DFT results

Task: estimate the MACE-MPA-0 (machine-learned potential) result for Pt6Te3Se (R3, rhombohedral).
Answer: lowest optical phonon frequency at Γ (imaginary shown as negative) 33.19 cm^-1

Task: estimate the EAM (force field) result for TiCo2Al2 (I4/mmm, tetragonal) (at 4 GPa).
Answer: lowest optical phonon frequency at Γ (imaginary shown as negative) 116.5 cm^-1

Q: What does PET-OMat-S (machine-learned potential) give for LaRuCuB2 (I-4m2, tetragonal)?
A: The lowest optical phonon frequency at Γ (imaginary shown as negative) is 102.1 cm^-1.

Task: estimate the DFT-r2SCAN result for CdCN2 (R-3m, rhombohedral) ((0001) plane strained biaxially by +1%).
Answer: lowest optical phonon frequency at Γ (imaginary shown as negative) 188.9 cm^-1, average electronic part of the relative permittivity 4.130, n∞ (orientational average) 2.032 and Δn (ne − no) 0.640